compound & symmetry & case & functional & remark & surface energy [J/m²] \\
\hline
CsI$_3$Pb & Cmcm & (110) slab, 9.0 Å thin film & HSE12s & doubtful: it includes the strain energy of another functional's geometry & 0.11 \\